Simulation summary

Calculations on a (100) slab of tetragonal Ir$_3$RhIn$_4$ [I4/mmm, No. 139] (film thickness 11.4 Å) with HSE06 hybrid DFT yield a calculated bandgap energy of 0.00 eV.